With r2SCAN+rVV10, we obtain for Li4MgSb2 [No. 160] a cell volume V (hexagonal axes) of 425.0 Å³ and a number of atoms in the cell of 21.